DFT results

r²SCAN predicts that Mg3NBi in Pm-3m, cubic has a mean linear thermal expansion coefficient at 300 K of 14.01 10⁻⁶/K, a mean Grüneisen parameter at 300 K of 1.603, a heat capacity at constant pressure at 300 K of 111.65 J/(mol K) and an entropy at 298.15 K of 132.35 J/(mol K). r²SCAN predicts that HfPu2NiS5 in Cmc21, orthorhombic has an energy above hull of 10 meV/atom, a cohesive energy of 5.39 eV/atom, a states at Fermi level of 0.09 per eV per atom, an unenhanced Sommerfeld coefficient of 1.89 mJ/(mol K²), a density of 8.41 g/cm³ and a formation energy with spin-orbit coupling of -1.775 eV/atom.